Within PBEsol, the Fe-Co-Sn compound FeCoSn (P3m1) is found to have a unit cell volume of 80.94 Å³ and a number of formula units Z of 2.
Within SevenNet-0 (machine-learned potential), Ca2BiIO6 (R3) is found to have a unit cell volume (hexagonal axes) of 487.0 Å³ and a number of formula units Z of 3.
the Ru-Rh compound Ru3Rh (Imm2) was studied in PBEsol, where its unit cell volume equals 106.9 Å³ and its number of formula units Z equals 2.
the indium telluride In3Te (R-3m) was studied in r2SCAN+SOC, where its unit cell volume (hexagonal axes) equals 353.6 Å³ and its number of formula units Z equals 3.
Cs2Sc2SO3 (R-3m) was studied in SevenNet-0 (machine-learned potential), where its unit cell volume (hexagonal axes) equals 662.8 Å³, its number of formula units Z equals 3 and its volume per atom equals 27.61 Å³.
Within r2SCAN, the neodymium oxide Nd16O25 (R3) is found to have a unit cell volume (hexagonal axes, Z = 3) of 2087 Å³.
shandite Co3InSnS2 was studied in r2SCAN, where its unit cell volume (hexagonal axes, Z = 3) equals 323.2 Å³.
the sodium cadmium fluoride NaCdF3 (Pm-3m) was studied in MS-B86bl, where its unit cell volume equals 87.89 Å³, its number of atoms in the cell equals 5 and its volume per atom equals 17.58 Å³.
the francium platinum chloride FrPtCl6 (R-3m) was studied in r2SCAN-L, where its unit cell volume (hexagonal axes, Z = 3) equals 716.0 Å³.
TiSiS4 (I41/amd) was studied in r2SCAN, where its unit cell volume equals 463.9 Å³ and its number of atoms in the cell equals 24.
Within r2SCAN+rVV10, the hafnium tin chloride HfSnCl6 (P-31c) is found to have a unit cell volume of 466.4 Å³ and a number of formula units Z of 2.
the scandium iron carbide Sc3FeC4 (Immm) was studied in PBEsol, where its unit cell volume equals 172.8 Å³ and its number of atoms in the cell equals 16.
the cobalt tungsten phosphide CoWP2 (P63/mmc) was studied in PBEsol, where its unit cell volume (Z = 2) equals 102.7 Å³.
the Zr-Co-Li-Ni compound Zr6Co6LiNi2 (Immm) was studied in PET-OMat-S (machine-learned potential), where its unit cell volume (Z = 2) equals 459.4 Å³.
AlB2-type titanium diboride was studied in r2SCAN, where its unit cell volume equals 25.62 Å³ and its number of formula units Z equals 1.
Within r2SCAN+rVV10, Ag2MgSiSe4 (Pc) is found to have a unit cell volume of 396.2 Å³ and a number of formula units Z of 2.